First-principles data

Within DFT (r2SCAN), orthorhombic TlRbTeO₃ (Pmn2₁, No. 31) is found to have a calculated density of 5.66 g/cm3 and an energy of cohesion of 3.51 eV atom⁻¹.